First-principles data

compound & symmetry & method & clamped-ion dielectric permittivity ε(∞) & frequency of the lowest-lying optical mode [cm⁻¹] & highest zone-centre phonon wavenumber with the longitudinal-optical (LO) correction [cm⁻¹] & Pekar factor 1/ε_∞ − 1/ε_0 \\
\hline
Mg6V4O21As2 & C2/m & r2SCAN & 3.62 & 70 & 1055 & 0.225 \\